## RuCu3Al4 in #123
r²SCAN results
elastic stiffness C11: 275 GPa
elastic stiffness C12: 51.9 GPa
elastic stiffness C13: 139 GPa
elastic stiffness C33: 193 GPa
elastic stiffness C44: 116 GPa
elastic stiffness C66: 25.3 GPa

## NiP3O9 in P212121
r2SCAN+U results
convex hull distance ΔE_hull: 68 meV/atom
crystal density: 3.38 g/cm^3

## A15 Mo3Sn in #223, Ta_Mo, sublattice concentration 1/24
vdW-DF3-opt1 results
electronic density of states near the Fermi level (within about 0.4 eV): 0.574 states/eV per atom

## Y5Ge3C in #12, NM calculation
r²SCAN results
crystal density: 5.42 g/cm^3
E_coh: 5.29 eV/atom
density of states at the Fermi level: 0.456 per eV per atom

## copper(III) oxide in #167, T/K = 600
r²SCAN results
median mean free path (MFP) of heat-conducting phonons: 27 nm
median heat-carrier speed: 3.6 km s⁻¹
median lifetime of heat-carrying phonons: 6.6 ps

## YPd5Al7 in #44
r²SCAN results
Y 4d orbital occupancy per atom: 2.1
occupied Y 4d band centre relative to EF: -2.44 eV
Pd 4d orbital occupancy per atom: 9.3
occupied Pd 4d band centre relative to EF: -3.86 eV
Al 3p orbital occupancy per atom: 2.2
occupied Al 3p band centre relative to EF: -3.62 eV

## BeCd2Zn5Se8 in #160
r²SCAN results
conduction-band effective mass: 0.13 m₀

## RbIn3S5 in #10
r2SCAN+rVV10 results
elastic stiffness C11: 66.2 GPa
elastic stiffness C12: 16.7 GPa
elastic stiffness C13: 33.7 GPa
elastic stiffness C22: 110 GPa
elastic stiffness C23: 24.1 GPa
elastic stiffness C33: 75.4 GPa

## CoRuAl in #156, keeping the CoAgAl lattice
r²SCAN results
electronic density of states near the Fermi level (within about 0.2 eV): 0.708 states/eV per atom
spin polarization around the Fermi energy: -8.52 %
largest local magnetic moment (spin contribution): 2.135 μB

## Li2NbO3 in #12
r2SCAN shifted to the HSE06 gap results
refractive index (589 nm, 30° from c): 2.12
principal refractive index at 589 nm (13° from a): 2.60
refractive index nb at 589 nm: 3.75

## Cu2GeSSe2 in Cmc21, (100) surface, 5.8 Å film
vdW-DF2 results
surface electron affinity χ: 4.58 eV

## Pd2CuAg in P4/mmm
r²SCAN results
remark: metallic, and in good metals electrons carry most of the heat
B/G: 3.22
longitudinal elastic wave velocity (vl): 4.49 km s⁻¹
shear sound velocity: 2.10 km s⁻¹
average speed of sound: 2.37 km s⁻¹
Debye temperature (ΘD): 288 K
κph,min: 0.81 W m-1 K-1

## Cs4KReO6 in #12
r²SCAN results
hole effective mass mh* at 4° from the (100) normal: 5.5 m₀
hole effective mass along the b axis: 5.7 m₀
effective mass of holes at 4° to the c-axis: 8.9 m₀

## YMgAg in #189
r²SCAN results
average on-site IFC (Y): 65 N/m
average on-site IFC (Mg): 64 N/m
average on-site IFC (Ag): 61 N/m

## Y3Ru2Hg in #123
r²SCAN results
Y-4d N(EF) per eV per Y atom: 0.49
Ru-4d N(EF) per eV per Ru atom: 0.46
Hg-5d N(EF) per eV per Hg atom: 0.024

## Li2Mn(CO3)(PO4) in #11
r2SCAN+U results
average Bader charge of Li: 0.92 e
average Bader charge of Mn: 1.89 e
average Bader charge of C: 2.38 e
average Bader charge of P: 3.89 e
average Bader charge of O: -1.43 e

## melt-quenched amorphous Ge0.05Te0.32Se0.63
r2SCAN+rVV10 results
remark: a learned potential made the glass; its conductivities tend to be high
Cahill-Watson-Pohl minimum thermal conductivity at room temperature: 0.23 W m-1 K-1
high-temperature k_min from the Cahill model: 0.23 W m-1 K-1
longitudinal sound velocity vl: 2.01 km s⁻¹
vT: 1.08 km s⁻¹

## TaNb2S6 in #12
r2SCAN+rVV10 results
ε″ (interband, 0.5 eV): 9.7
ε″ (interband, 0.75 eV): 7.0
ε″ (interband, 1 eV): 25
ε″ (interband, 1.25 eV): 14
ε″ (interband, 1.5 eV): 14
ε″ (interband, 2 eV): 6.4

## C18H17N3O2 in #2
r2SCAN+rVV10 shifted to the HSE06 gap results
energy at which direct absorption first reaches 1 per micrometre: 3.22 eV
calculated onset–gap separation (E_onset − E_gap): 0.01 eV
energy at which direct absorption first reaches 10 per micrometre: 3.22 eV
direct optical absorption coefficient α at λ = 589 nm: 0.00 per μm
theoretical maximum power conversion efficiency of a 0.5 μm thick solar cell from direct absorption: 1.9 %

## cadmium silicon phosphide in #122, +0.5% [100] uniaxial strain
DD-PBE0 results
calculated bandgap: 1.88 eV
experimental value: unstrained CdSiP2 (I-42d): band gap 2.2 eV

## NaLi2Lu3Rh3Sb3 in #44
PBEsol results
formation energy from the elements: -0.74 eV/atom

## Fm-3m SrS (100) on top of I-42d MgSiAs2 (001), fit 2
r2SCAN+rVV10 results
work of separation: 0.646 J/m2
smallest cross-interface atomic separation: 2.59 Å
interface dipole potential: -2.31 eV

## NaYB8(100) slab in #65
r²SCAN results
surface energy per unit area: 1.81 J/m2

## BaCa3Si10O6N12 in P1
r²SCAN results
shear modulus μ: 68.3 GPa
elastic modulus: 177 GPa
lateral contraction ratio ν: 0.30
crystal density: 3.45 g/cm^3
bulk modulus B: 143 GPa
universal elastic anisotropy index: 2.8

## gallium fluoride in #63
r²SCAN results
strongest infrared line wavenumber: 557 cm-1
IIR of the strongest band: 193 km/mol
total infrared absorption intensity: 1058 km/mol
highest polar LO phonon frequency: 661 cm-1

## SrAu2GeSe4 in I222
r2SCAN with spin–orbit coupling results
remark: The undoped crystal's own electrons and holes change the coefficient by 10 μV/K or more up to 10¹⁸ per cm³ at 900 K, and the second set's often at heavier doping and lower temperature too. Those values hang on the gap, and on giving electrons and holes the same relaxation time. r2SCAN usually makes a gap too narrow. HSE06 gives these bands a gap of 1.11 eV
electrical conductivity per relaxation time σ/τ of the undoped material at 600 K: 0.0038 ×10¹⁸ per Ω m s
electrical conductivity per relaxation time σ/τ of the undoped material at 900 K: 0.070 ×10¹⁸ per Ω m s

## SrAgAu2Al2 in #164
r²SCAN results
bare Drude plasma energy: 5.33 eV
minimum unscreened plasma energy over polarizations: 1.54 eV
lowest plasmon excitation energy: 7.83 eV
−ε1/ε2 at 633 nm: 0.32
solar absorptance αs (opaque): 32 %
visible light transmission (VLT) through a 10 nm film: 31 %

## CaFe2SiC in #63
r²SCAN results
Fe 3d orbital occupancy per atom: 6.8
occupied Fe 3d band centre relative to EF: -2.43 eV
Si 3p orbital occupancy per atom: 3.3
occupied Si 3p band centre relative to EF: -3.33 eV
C 2p orbital occupancy per atom: 3.4
occupied C 2p band centre relative to EF: -3.08 eV

## MgGeF4 in #5
r2SCAN+rVV10 results
high-frequency edge of the phonon DOS: 634 cm-1
highest Γ-point LO phonon wavenumber: 634 cm-1
average phonon frequency: 280 cm-1
Debye temperature from the mean phonon frequency: 537 K
energy of zero-point lattice vibrations: 52.1 meV/atom

## Rb2TlNpCl6 in #14
r2SCAN+U results
calculated bandgap: 2.80 eV

## Ba4Sr4Ca5(100) slab in #87, 22.2-Å-thick slab
PBEsol results
electronic density of states near the Fermi level (within about 0.2 eV): 1.470 states/eV per atom

## Al2BPAs2 in #156, at 9 GPa
r²SCAN results
lowest Γ-point phonon frequency excluding acoustic modes (imaginary reported as negative): 58.72 cm-1
isotropic average of the lattice thermal conductivity tensor at room temperature: 25.78 W m-1 K-1
300 K lattice thermal conductivity (LTC) transverse to the c axis: 27.74 W m-1 K-1
lattice thermal conductivity κL along c at room temperature: 21.87 W m-1 K-1
isotopically pure lattice thermal conductivity κ_pure at room temperature, averaged over x, y and z: 25.85 W m-1 K-1